DFT results

| compound | space group | case | method | remark | result |
|---|---|---|---|---|---|
| monoclinic Fr3K2H5 | C2/m, no. 12 | - | r2SCAN+rVV10 | - | electron effective mass m_n* (density of states) 0.83 m_0; effective DOS N_c (T = 300 K) 1.9e+19 cm^-3; energy separation to the next conduction band 0.91 eV; effective mass of holes 0.77 m_0; valence-band density-of-states effective mass 0.84 m_0; N_v at 300 K 1.9e+19 cm^-3 |
| orthorhombic YNbRh2Bi2 | Pmn21, no. 31 | absolute temperature 300 K | r²SCAN | - | κ_L 5.9 W m⁻¹ K⁻¹; monoisotopic lattice thermal conductivity 5.9 W m⁻¹ K⁻¹; κ_L at 100 nm grain size 3.4 W m⁻¹ K⁻¹; phonon thermal diffusivity D_ph 3.3 mm²/s; C_V/V 1.78 MJ/(m³ K); heat-capacity-weighted anharmonic linewidth (% of frequency) 0.70 |
| hexagonal NiNbP2 | P63/mmc, no. 194 | - | SevenNet-l3i5 (machine-learned potential) | - | elastic stiffness constant C44 129.5 GPa; Poisson's ratio (Hill) 0.313; polycrystalline longitudinal elastic wave velocity v_l 7.325 km s⁻¹; v_t (polycrystal) 3.820 km s⁻¹; Debye temperature from elastic constants 526.1 K |
| cubic UIn3 | Pm-3m, no. 221 | - | r²SCAN | - | net magnetization 0.0 Bohr magnetons per atom |
| hexagonal HoAuGe | P63mc, no. 186 | - | r²SCAN | metallic, and in good metals electrons carry most of the heat | Pugh's ratio B/G 2.06; longitudinal acoustic velocity 3.84 km s⁻¹; transverse sound velocity 2.09 km s⁻¹; Debye-averaged speed of sound 2.33 km s⁻¹; T_Debye 253 K; minimum lattice thermal conductivity 0.60 W m⁻¹ K⁻¹ |
| monoclinic CsCoScCl6 | C2, no. 5 | - | r2SCAN+U+rVV10 | - | net magnetization 0.3 Bohr magnetons per atom |
| monoclinic BiTeO4 | C2, no. 5 | absolute temperature 600 K | r²SCAN | - | median heat-carrier MFP 1.3 nm; median heat-carrier speed 1.6 km s⁻¹; median relaxation time of heat-carrying phonons 1.2 ps |
| monoclinic Na2LaSmS4 | P2/m, no. 10 | - | r²SCAN | - | effective mass of electrons at an angle of 15° to the crystallographic c axis 0.56 m_0; electron effective mass along the b axis 0.65 m_0; effective mass of conduction electrons along a direction inclined 15° to the reciprocal lattice vector a* 0.79 m_0 |